First-principles data

film of ZnP2(001) [P43212] on Rb2SnCl6(100) [Fm-3m]; r2SCAN+rVV10; work of interfacial separation 0.218 J m⁻²; minimum interfacial distance 2.64 Å; interface dipole potential step ΔV 1.28 eV
Mg(0001) on Mo-ended Mo3Si(001) (A15 structure); r2SCAN+rVV10; work of separation (WoS) 2.24 J m⁻²; adhesion energy Wad (capped at twice the metal's surface energy) 1.33 J m⁻²; contact angle 0 degrees; vertical distance across the interface 1.83 Å
film of MoO2(100) [P42/mnm] on PdHg(110) [P4/mmm]; r2SCAN+rVV10; work of interfacial separation 0.630 J m⁻²; minimum interfacial distance 2.40 Å; contact potential across the interface 1.61 eV
film of AlGaAs2(100) [P-4m2] [zincblende (110)] on Ga2Te5(121) [I4/m]; r2SCAN+rVV10; work of interfacial separation 0.578 J m⁻²; minimum interfacial distance 2.38 Å; interface dipole potential step ΔV -0.349 eV
film of CuAlO2(01-12) [R-3m] on BN(0001) [P63/mmc]; r2SCAN+rVV10; work of interfacial separation 0.41 J m⁻²; minimum interfacial distance 2.89 Å; interface dipole potential step ΔV 0.34 eV
film of HgCdTe2(112) [P-4m2] [zincblende (110)] on AgAlSe2(101) [I-42d]; r2SCAN+rVV10; work of interfacial separation 0.481 J m⁻²; minimum interfacial distance 2.78 Å; interface dipole potential step ΔV -0.250 eV
I-42d CuInS2(101) on Fd-3m Ge(110), fit 2; r2SCAN+rVV10; work of interfacial separation 1.16 J m⁻²; minimum interfacial distance 2.31 Å; interface dipole potential step ΔV 0.382 eV
Ce(001) on an anti-CdI2-type Ta2C(01−12) substrate; r2SCAN+rVV10; work of separation (WoS) 3.38 J m⁻²; adhesion energy Wad (capped at twice the metal's surface energy) 2.92 J m⁻²; contact angle 0 degrees; vertical distance across the interface 1.90 Å
film of NaTlO2(10-14) [R-3m] on GaAs(110) [F-43m]; r2SCAN+rVV10; work of interfacial separation 0.717 J m⁻²; minimum interfacial distance 1.80 Å; interface dipole potential step ΔV -1.34 eV
P21/c As2S3(010) on R-3m Sb2Te3(0001); r2SCAN+rVV10; work of interfacial separation 0.272 J m⁻²; minimum interfacial distance 3.42 Å; interface dipole potential step ΔV 0.129 eV
film of NiO(100) [Fm-3m] on ZnSe(100) [F-43m]; r2SCAN+rVV10; work of interfacial separation 0.92 J m⁻²; minimum interfacial distance 2.02 Å; interface dipole potential step ΔV -0.75 eV
film of Co2FeGa(111) [Fm-3m] on PdSi(101) [Pnma]; r2SCAN+rVV10; work of interfacial separation 4.78 J m⁻²; minimum interfacial distance 2.26 Å; contact potential across the interface -0.573 eV
film of Sc4C3(110) [I-43d] on CuGaS2(110) [I-42d]; r2SCAN+rVV10; work of interfacial separation 2.48 J m⁻²; minimum interfacial distance 1.92 Å; interface dipole potential step ΔV -2.26 eV
film of Sc5Ge3(10-10) [P63/mcm] on Pd4Se(100) [P-421c]; r2SCAN+rVV10; work of interfacial separation 4.11 J m⁻²; minimum interfacial distance 2.43 Å; contact potential across the interface -1.89 eV
film of Ag(100) [Fm-3m] on Ba2ZnN2(001) [I4/mmm]; r2SCAN+rVV10 (remark: this method failed a lab check: work of separation); work of interfacial separation 0.841 J m⁻²
P63/mmc WS2(0001) on R-3 MgTiO3(0001); r2SCAN+rVV10; work of interfacial separation 0.410 J m⁻²; minimum interfacial distance 2.80 Å; interface dipole potential step ΔV -0.197 eV
film of Ir4Si5(100) [P21/m] on BaPdS2(110) [Cmcm]; r2SCAN+rVV10 (remark: this method failed a lab check: work of separation); work of interfacial separation 1.00 J m⁻²
Cmcm Nb2B3(010) on Fm-3m Cu(100); r2SCAN+rVV10; work of interfacial separation 3.51 J m⁻²; minimum interfacial distance 2.49 Å; contact potential across the interface -0.49 eV
P21/c Pb2O3(100) on F-43m BeTe(110); r2SCAN+rVV10; work of interfacial separation 1.19 J m⁻²; minimum interfacial distance 1.48 Å; interface dipole potential step ΔV -1.08 eV
F-43m ZnTe(110) on P-3m1 BaMg2Bi2(0001); r2SCAN+rVV10; work of interfacial separation 0.49 J m⁻²; minimum interfacial distance 2.75 Å; interface dipole potential step ΔV 0.82 eV
film of MgB9N(0001) [R-3m] on CaGa4O7(100) [C2/c]; r2SCAN+rVV10; work of interfacial separation 2.53 J m⁻²; minimum interfacial distance 1.40 Å; interface dipole potential step ΔV 0.85 eV
R3m InGaZnO4(11-20) on Pnnm RuSb2(010); r2SCAN+rVV10; work of interfacial separation 0.786 J m⁻²; minimum interfacial distance 2.03 Å; interface dipole potential step ΔV -0.0925 eV
Fm-3m Co2MnSi(110) on P63/mcm Zr5Si3(10-10); r2SCAN+rVV10; work of interfacial separation 3.82 J m⁻²; minimum interfacial distance 2.34 Å; contact potential across the interface 0.34 eV
film of Cu3Sn(100) [Pmmn] on ScAlN2(010) [Pmc21] [wurtzite (10-10)]; r2SCAN+rVV10 (remark: this method failed a lab check: work of separation); work of interfacial separation 1.79 J m⁻²
R-3m MgCN2(01-12) on I222 Ag2BaSnS4(001); r2SCAN+rVV10; work of interfacial separation 0.509 J m⁻²; minimum interfacial distance 2.68 Å; interface dipole potential step ΔV 0.0453 eV
RuAl(110) on a rock salt-type TiN(110) substrate; r2SCAN+rVV10; work of separation (WoS) 3.64 J m⁻²; adhesion energy Wad (capped at twice the metal's surface energy) 3.64 J m⁻²; contact angle 70 degrees; vertical distance across the interface 2.15 Å
film of TaMoN(001) [P4/nmm] on PtAl(100) [P213]; r2SCAN+rVV10; work of interfacial separation 1.75 J m⁻²; minimum interfacial distance 2.10 Å; contact potential across the interface -1.84 eV
film of Mg3P2(100) [Ia-3] on Ge(100) [Fd-3m]; r2SCAN+rVV10; work of interfacial separation 1.43 J m⁻²; minimum interfacial distance 2.35 Å; interface dipole potential step ΔV -0.0168 eV
Ag(111) on a GeO2(101) (rutile type) substrate; r2SCAN+rVV10 (remark: this method failed a lab check: a work of adhesion's change between two substrates); work of separation (WoS) 1.04 J m⁻²; adhesion energy Wad (capped at twice the metal's surface energy) 1.04 J m⁻²; contact angle 99 degrees
film of CdSe(110) [F-43m] on Ca3BiN(110) [Pm-3m]; r2SCAN+rVV10; work of interfacial separation 0.90 J m⁻²; minimum interfacial distance 2.18 Å
film of BaTiO3(100) [P4mm] on Rb2O(111) [Fm-3m]; r2SCAN+rVV10; work of interfacial separation 1.12 J m⁻²; minimum interfacial distance 1.72 Å; interface dipole potential step ΔV 2.46 eV
F-43m GaSb(110) on R-3m RbLaSe2(10-14); r2SCAN+rVV10; work of interfacial separation 0.42 J m⁻²; minimum interfacial distance 2.52 Å; interface dipole potential step ΔV 1.00 eV